First-principles data

Crystal	Space group	System	Theory	Remark	Sommerfeld constant [mJ/(mol K²)]
rhombohedral IrCo$_3$Ni	R3m	(11$\bar{2}$0) surface plane, 3.8 Å thick film	PBEsol+DMFT	-	125.25
tetragonal ZrVFe$_2$Ir$_2$Ga$_2$	P$\bar{4}$m2	-	PBEsol+DMFT	-	24.608
TiPtNi2	Cmcm	-	PBEsol+DMFT	-	3.284
orthorhombic FeRuIr$_6$	Cmmm	-	PBEsol+DMFT	not the ground state	29.776
tetragonal MgNi$_2$Si$_2$	I4/mmm	-	PBEsol+DMFT	-	6.075
orthorhombic ordered Zr$_{0.5}$Ti$_{2.5}$GaO	Amm2	-	PBEsol+DMFT	-	9.650
WRu$_2$Si	-	thin film exposing the (110) face, ca. 8 Å thick, in the ordered crystal's own setting	PBEsol+DMFT	-	7.912
tetragonal TiCoNi$_2$Ge$_2$	P4mm	lattice fixed to that of TiPdNi$_2$Ge$_2$	PBEsol+DMFT	-	38.076
orthorhombic FeCoSi	Pnma	-	PBEsol+DMFT	-	19.902
monoclinic Ir$_2$Co	C2/m	(100) surface plane, 9.3 Å thick film	PBEsol+DMFT	-	23.604
tetragonal Ti$_2$TaGe$_2$	P4/mbm	-	PBEsol+DMFT	-	5.950
Ni2S	Cmcm	-	PBEsol+DMFT	-	11.961